Simulation summary

1. BaHgIn3 [I4mm]: DFT-r2SCAN formation energy per atom -0.51 eV per atom
2. Nb3W4Cr [P4/mmm]: DFT-r2SCAN ε″ (interband, 3 eV) 20, ε″ (interband, 5 eV) 23
3. BaTb2S4 [Pnma], Ba on Tb's site, site 4c at 0.07 0.25 0.39: r²SCAN+rVV10 with HSE06 band edges (remark: further charges may be stable; 4f levels left out) (-1/0) defect level above the top of the valence band 0.54 eV, (-1/0) defect level below the bottom of the conduction band 2.04 eV
4. InGa2Al3P6 [P3m1]: WC (remark: doubtful) electron effective mass 0.19 m_0
5. Ga2AlB2As5 [Cm], 50% unlike-species pairs, Cm ordering: DFT-PBEsol total energy minus that of the Cm configuration in which 42% of pairs are unlike -0.032 meV/atom
6. Hg4CdS5 [P3m1]: r²SCAN+rVV10 nearest-neighbour bond length d(Cd–S) 2.53 angstrom, nearest-neighbour bond length d(Hg–S) 2.55 angstrom
7. C13H11N3O7 [P2_1]: r²SCAN+rVV10 energy above the hull (EAH) 389 meV/atom, cohesive energy 4.97 eV per atom, ρ 1.66 g/cm^3
8. TiPdSb [P-62m]: DFT-r2SCAN abs(m_spin) on Ti (SOC) 1.01 Bohr magnetons
9. SrInAlTeSe3 [Aem2]: PET-MAD-S 1.6 (machine-learned potential) formation energy per atom -1.24 eV per atom
10. TaMo3Se2S6 [Pmm2]: r²SCAN+rVV10 volume 19.0 Å3/atom
11. Ba2SrMgO [P4/mmm], K_Ba, substitution level 1/12: DFT-PBEsol substitutional energy 0.65 eV
12. CsGeBi [C222_1]: r²SCANh formation energy per atom -0.30 eV per atom
13. CoP2O6 [C2/c], temperature: 300 K: r²SCAN+U κL,a 3.7 W m-1 K-1, lattice contribution to the b-axis thermal conductivity 3.5 W m-1 K-1, phonon thermal conductivity parallel to c 9.0 W m-1 K-1
14. bismuth metasilicate (100) (Cmc2_1) grown on tungsten trioxide (001) (P4/nmm): r²SCAN+rVV10 W_sep 1.04 J/m², minimum distance across the interface d_min 2.11 angstrom, dipole-induced potential shift at the interface -0.18 eV
15. Ba2Ag4Sn3Ge [P-4m2]: DFT-r2SCAN spectral extent of optical hyperbolicity 0.00 eV, average interband contribution to Im(ε) in the 800–2500 nm range 27
16. FeV2O4 [Fd-3m]: revPBE+D3 (remark: D3 may have made this false) formation energy per atom -1.84 eV per atom
17. Ca2CuO3 [Immm]: PBEsol+DMFT largest screened d-shell local moment in the paramagnetic phase 0.751 Bohr magnetons, maximum short-time (τ = 0) d-shell moment 0.906 Bohr magnetons
18. Mg3PdCu2In3 [P-62m]: DFT-r2SCAN electronic density of states at the Fermi level N(EF) 0.32 per eV per atom
19. Cu16InB15Se32 [I-4]: r²SCANh volume 17.3 Å3/atom
20. Ni8SbP2 [C2/m]: DFT-r2SCAN nearest-neighbour bond length d(Ni–P) 2.15 angstrom, nearest-neighbour bond length d(Ni–Sb) 2.48 angstrom
21. Gd2B3C2 [Cmmm]: DFT-r2SCAN net spin moment 0.00 Bohr magnetons per atom
22. (100) Sc2Si3 surface [Fdd2], film thickness 4.5 Å: DFT-HSE06 workfunction 3.24 eV
23. CdZnSn2Sb4 [I-4], temperature: 600 K: r²SCAN+rVV10 lattice thermal conductivity κL of an individual 100 nm crystallite along the a axis 1.8 W m-1 K-1, intragrain lattice thermal conductivity along b for a grain size of 100 nm 1.8 W m-1 K-1, lattice thermal conductivity along the c axis within a single 100 nm grain 1.6 W m-1 K-1
24. Rb2LiNpS4 [P2/m]: r²SCAN+rVV10 net spin moment 0.00 Bohr magnetons per atom
25. wurtzite GaN, Sn_Ga–Ge_Ga complex: DFT-HSE06 (remark: at or just beyond a band edge in HSE06) (0/+2) defect level above the top of the valence band 3.30 eV, (0/+2) defect level below the bottom of the conduction band -0.10 eV
26. Cr [Im-3m]: DFT-r2SCAN distance between nearest chromium atoms 2.56 angstrom
27. Nb4AlC2P [P-6m2], Ge substituting for Al, 1 in 4: DFT-PBEsol substitutional energy -0.13 eV
28. PdPb [P6_3/mmc]: r²SCAN, quasi-harmonic to first order r2SCAN-calculated average linear thermal expansivity at T = 300 K 15.0 ppm/K, mean αL (r²SCAN, 300–1000 K) 15.3 ppm/K, Grüneisen γ (300 K, r²SCAN) 2.17, αV BT (300 K, r²SCAN) 4.04 MPa/K
29. trigonal BaSi2 [P-3m1], spin-orbit: if heavy: DFT-r2SCAN logarithmic moment ω_log of the Eliashberg spectral function at the r2SCAN level, after any spin-orbit correction 21.3 meV, r2SCAN London penetration depth λL in the clean limit, including any SOC correction 66 nm, intrinsic coherence length ξ0 (r²SCAN, SOC-corrected where applicable) 6228 nm, product λ⟨ω²⟩ of EPC constant and mean square phonon frequency in r2SCAN, with any SOC correction 253 meV²
30. HfSe0.75S2.25 [P21/m], random alloy: DFT-HSE06 computed band gap 1.79 eV
31. TiPtGe (110) (F-43m) grown on RbErO2 (10-14) (R-3m): r²SCAN+rVV10 W_sep 1.30 J/m², minimum distance across the interface d_min 1.87 angstrom, dipole-induced potential shift at the interface 3.29 eV
32. MgZn2As2 [P-3m1]: DFT-HSE06 elastic Debye temperature θD 317.6 K